{"compound": "BaCdH2O2F2", "space_group": "Pm", "method": "PBEsol+D3(BJ)", "remark": "doubtful: it includes the strain energy of another functional's geometry", "formation energy per atom [eV atom⁻¹]": -2.0}
{"compound": "NaAuO2", "space_group": "Cmcm", "method": "r²SCAN", "remark": "without LO-TO splitting", "highest Γ-point phonon frequency [cm^-1]": 613}
{"compound": "In2MnZnF6", "space_group": "Fm-3m", "system": "-2% biaxial strain in the (110) plane", "method": "HSE06", "calculated Eg [eV]": 3.6}
{"compound": "Sn3Rh4Ba2Sb", "space_group": "P-4m2", "method": "r²SCAN", "Bader volume averaged over Ba sites [Å^3]": 25.0, "Bader volume averaged over Rh sites [Å^3]": 23.0, "Bader volume averaged over Sn sites [Å^3]": 22.3, "Bader volume averaged over Sb sites [Å^3]": 24.1}
{"compound": "C14H9ClN2", "space_group": "P21", "method": "r²SCAN+rVV10", "dE_g/dP [meV/GPa]": -89.8, "calculated dE_g/d ln V [eV]": 1.22, "bulk modulus under hydrostatic loading [GPa]": 13.6}
{"compound": "chalcopyrite CuBSe2", "system": "V(B)×, B-rich regime", "method": "r²SCAN", "ΔEf without atomic relaxation [eV]": 1.20}
{"compound": "Ga4Ru3Y2", "space_group": "Fmmm", "method": "r²SCAN", "electron occupation of the 4p subshell per gallium atom": 2.1, "DOS-weighted average of E − EF over occupied Ga 4p states [eV]": -3.16}
{"compound": "AgTlSbBr5", "space_group": "C2/c", "method": "r²SCAN+rVV10", "magnitude of the Sb quadrupole coupling constant [MHz]": 76.4, "position of the highest-frequency peak in the antimony NQR spectrum [MHz]": 20.4}
{"compound": "CaPt2Zn2", "space_group": "I4/mmm", "method": "r²SCAN", "remark": "metallic, and in good metals electrons carry most of the heat", "ratio of bulk modulus to shear modulus": 2.92, "P-wave velocity VP [km/s]": 3.95, "vt [km/s]": 1.92, "Debye sound velocity vD [km/s]": 2.15, "Debye temperature θD [K]": 243, "minimum lattice thermal conductivity [W/mK]": 0.62}
{"compound": "In2NbTi", "space_group": "P4/mmm", "method": "PET-OMAD-S (machine-learned potential)", "lowest ω_opt(Γ) (< 0 if imaginary) [cm^-1]": 130.4}
{"compound": "SnSc3O", "space_group": "P4/mbm", "method": "r²SCAN", "rms displacement of Sc along c at 298 K [Å]": 0.085, "rms displacement of Sc perpendicular to c at 298 K [Å]": 0.084, "rms displacement of Sn along c at 298 K [Å]": 0.087, "rms displacement of Sn perpendicular to c at 298 K [Å]": 0.088, "rms displacement of O along c at 298 K [Å]": 0.093, "rms displacement of O perpendicular to c at 298 K [Å]": 0.078}
{"compound": "Mg2PtSn2", "space_group": "C2/m", "method": "r²SCAN", "closest Pt–Sn contact distance [Å]": 2.71, "closest Mg–Pt contact distance [Å]": 2.79}
{"compound": "Sc3MgO", "space_group": "Pm-3m", "method": "LDA", "lowest ω_opt(Γ) (< 0 if imaginary) [cm^-1]": 202.8}
{"compound": "Pt8Re", "space_group": "I4/mmm", "method": "LDA", "mean atomic volume [Å^3/atom]": 15}
{"compound": "MoCuO4-III", "system": "(010) biaxial strain, ε = -1.5%", "method": "r²SCAN", "remark": "not the ground state; doubtful: two programs disagree under PBEsol", "net magnetization [μB/atom]": 0.2}
{"compound": "Cu2ZnSiSeS3", "space_group": "Cm", "method": "the RPA on the bulk modulus (on r²SCAN's orbitals)", "RPA bulk modulus [GPa]": 81.1}
{"compound": "La4Pd2Au5", "space_group": "P2/m", "method": "r²SCAN", "formation energy per atom [eV atom⁻¹]": -0.9}
{"compound": "WLuO4Cl", "space_group": "P-1", "system": "holes", "method": "r²SCAN + SOC", "Seebeck coefficient at 300 K and a carrier concentration of 1e+18 cm⁻³ [μV/K]": 704, "Seebeck coefficient at 300 K and a carrier concentration of 1e+19 cm⁻³ [μV/K]": 506, "Seebeck coefficient at 300 K and a carrier concentration of 1e+20 cm⁻³ [μV/K]": 309, "Seebeck coefficient at 300 K and a carrier concentration of 1e+21 cm⁻³ [μV/K]": 114}
{"compound": "CsSc(SO4)2", "space_group": "P-3m1", "method": "HSE06", "calculated Eg [eV]": 6.2}
{"compound": "Ba2Sr3Al5Sn", "space_group": "P-6m2", "method": "r²SCAN", "plasma frequency [eV]": 2.38, "vF,rms [×10⁵ m/s]": 4.13, "ρ0λ product [×10⁻¹⁶ Ω m²]": 39.9, "smallest principal plasma frequency [eV]": 2.33, "Drude plasma energy (maximum over directions) [eV]": 2.49, "best-axis ρλ [×10⁻¹⁶ Ω m²]": 35.7}
{"compound": "VBSe3", "space_group": "R-3", "system": "T = 300 K", "method": "r²SCAN+rVV10", "3rd-order/2nd-order force ratio in percent for thermal displacements with classical statistics": 19, "percentage of the inverse lifetime of heat-carrying phonons due to four-phonon collisions": 4, "100 × κC/(κP + κC)": 2}
{"compound": "SnGeAsP", "space_group": "P3m1", "method": "r²SCAN+rVV10", "mean atomic volume [Å^3/atom]": 24}
{"compound": "RuCa2K3O6", "space_group": "C2/m", "method": "r²SCAN", "electron band mass [m₀]": 11.00}
{"compound": "Sn3U", "space_group": "Pm-3m", "method": "r²SCAN", "ε2^inter(0.5 eV)": 100, "ε2^inter(0.75 eV)": 51, "ε2^inter(1 eV)": 44, "ε2^inter(1.25 eV)": 39, "ε2^inter(1.5 eV)": 34, "ε2^inter(2 eV)": 25}